We ran r²SCAN on Er$_{5}$NiPb$_{3}$ [P6$_{3}$/mcm, No. 193] and found that its average partial charge on erbium by Bader partitioning is 1.43 e, its average partial charge on nickel by Bader partitioning is -1.59 e and its average partial charge on lead by Bader partitioning is -1.85 e.
When BaSiO3 [P212121] is calculated with r²SCAN, the average partial charge on barium by Bader partitioning is 1.66 e, the average partial charge on silicon by Bader partitioning is 3.30 e and the average partial charge on oxygen by Bader partitioning is -1.65 e.
When CsPdNpSe$_{3}$ [Cmcm, No. 63] is calculated with r2SCAN+rVV10, the average partial charge on cesium by Bader partitioning is 0.79 e, the average partial charge on palladium by Bader partitioning is -0.04 e, the average partial charge on neptunium by Bader partitioning is 1.81 e and the average partial charge on selenium by Bader partitioning is -0.85 e.
When monoclinic USr$_{2}$Li$_{2}$Te$_{5}$ [C2/m] is calculated with r2SCAN+rVV10, the average partial charge on lithium by Bader partitioning is 0.88 e, the average partial charge on strontium by Bader partitioning is 1.50 e, the average partial charge on uranium by Bader partitioning is 1.77 e and the average partial charge on tellurium by Bader partitioning is -1.31 e.
We ran r²SCAN on Cd3O2F2 [P21/c] and found that its average partial charge on cadmium by Bader partitioning is 1.33 e, its average partial charge on oxygen by Bader partitioning is -1.20 e and its average partial charge on fluorine by Bader partitioning is -0.79 e.
We ran r²SCAN on GdNiSi$_{2}$ [Cmcm, No. 63] and found that its average partial charge on gadolinium by Bader partitioning is 1.55 e, its average partial charge on nickel by Bader partitioning is -0.94 e and its average partial charge on silicon by Bader partitioning is -0.30 e.
We ran r²SCAN on CuAg$_{2}$ [I4/mmm, No. 139] and found that its average partial charge on copper by Bader partitioning is 0.04 e and its average partial charge on silver by Bader partitioning is -0.02 e.
When β-GaN is calculated with r²SCAN, the average partial charge on gallium by Bader partitioning is 1.64 e and the average partial charge on nitrogen by Bader partitioning is -1.64 e.
We ran r²SCAN on Ca$_{4}$In$_{3}$Ge [Pmm2, No. 25] and found that its average partial charge on calcium by Bader partitioning is 1.36 e, its average partial charge on indium by Bader partitioning is -1.26 e and its average partial charge on germanium by Bader partitioning is -1.65 e.
We ran r²SCAN on NbVNi [Amm2] and found that its average partial charge on niobium by Bader partitioning is 0.66 e, its average partial charge on vanadium by Bader partitioning is 0.28 e and its average partial charge on nickel by Bader partitioning is -0.95 e.
We ran r²SCAN on TiAu$_{4}$Al [C2/m, No. 12] and found that its average partial charge on titanium by Bader partitioning is 1.61 e, its average partial charge on gold by Bader partitioning is -0.87 e and its average partial charge on aluminum by Bader partitioning is 1.86 e.
We ran r2SCAN+rVV10 on Ti$_{4}$SnTe$_{8}$ [F$\bar{4}$3m, No. 216] and found that its average partial charge on titanium by Bader partitioning is 1.43 e, its average partial charge on tin by Bader partitioning is 0.73 e and its average partial charge on tellurium by Bader partitioning is -0.80 e.
We ran r2SCAN+rVV10 on C$_{15}$H$_{13}$BrO$_{4}$ [P$\bar{1}$, No. 2] and found that its average partial charge on carbon by Bader partitioning is 0.27 e, its average partial charge on hydrogen by Bader partitioning is 0.07 e, its average partial charge on oxygen by Bader partitioning is -1.20 e and its average partial charge on bromine by Bader partitioning is -0.10 e.
When TbAu2Al2 [P4/nmm] is calculated with r²SCAN, the average partial charge on terbium by Bader partitioning is 1.67 e, the average partial charge on gold by Bader partitioning is -2.54 e and the average partial charge on aluminum by Bader partitioning is 1.70 e.
When La$_{2}$H$_{5}$ [I4$_{1}$/amd, No. 141] is calculated with r²SCAN, the average partial charge on lanthanum by Bader partitioning is 1.72 e and the average partial charge on hydrogen by Bader partitioning is -0.69 e.
When Ca$_{3}$Pd$_{5}$Zn$_{6}$ [Pmmn, No. 59] is calculated with r²SCAN, the average partial charge on calcium by Bader partitioning is 1.40 e, the average partial charge on palladium by Bader partitioning is -0.94 e and the average partial charge on zinc by Bader partitioning is 0.08 e.